Calculated properties

RPA+ on r2SCAN's orbitals predicts that Y migration by the vacancy mechanism in GaN (wurtzite, on Ga's site, paired with a vacancy of Ga, charge -3) (remark: this method missed its lab check) has a migration energy barrier Em within the (0 0 1) plane of 2.61 eV.